α-quartz silicon(IV) oxide, vacancy-mediated nitrogen diffusion on the oxygen sublattice, charge state -1
functional: CCSD(T) embedded in RPA+
remark: At the highest saddle the closed shell isn't the lowest electronic state; A doubles amplitude reaches 0.21, so one determinant may be a poor start; this method missed its lab check
migration energy along the [0 0 1] direction: 5.02 eV

hexagonal Mg8ZnN6 in P6_3/mcm
functional: r²SCAN
remark: has imaginary modes
static dielectric constant ε0: 13.6

PuCdPN in R-3m
functional: r²SCAN
volume: 18.6 Å3/atom

rhombohedral MgCd2PuO6 in R3
functional: r2SCAN shifted to the HSE06 gap
calculated absorption edge offset above Eg: 0.03 eV
direct absorption edge (α = 10 μm⁻¹): 3.80 eV
589 nm absorption coefficient due to k-conserving transitions: 0.00 per μm
ideal solar cell efficiency for a 0.5 μm thick absorber with direct absorption only: 6.5 %